First-principles data

Task: estimate the r²SCAN result for La4Zn2Ga (R-3m).
Answer: λ at the reflectance dip 550 nm and R_min at the reflectivity dip 57 %

Q: What does MACE-MPA-0 (machine-learned potential) give for Cu3SbTe4 (I-42m)?
A: The C44 is 15.42 GPa, the isotropic Poisson ratio (VRH) is 0.372, the longitudinal wave speed c_L in a polycrystal is 3.197 km/s, the transverse elastic wave velocity in the polycrystal is 1.442 km/s and the elastic-constant Debye temperature T_D is 157.8 K.

Task: estimate the r²SCAN+D3(BJ) result for a sheet of Mo3Re2S7Te3 (Cm) (1 layer) (remark: doubtful).
Answer: conduction band minimum below the vacuum level 4.9 eV

Task: estimate the r²SCAN result for N_Al[0] (next to 4 P) in Ga2Al2NP3 (P3m1) (32-site supercell) (remark: doubtful).
Answer: total magnetization of the cell 0.124 μB and highest spin moment of any atom 0.016 μB